We ran DFT (r2SCAN) on BaNi₈P₄ in I4/m, #87 and found that its absorption of a small sphere in water (400 to 700 nm) is 22 μm²/μm³ and its absorption of a small sphere in water (700 to 1350 nm) is 5.4 μm²/μm³.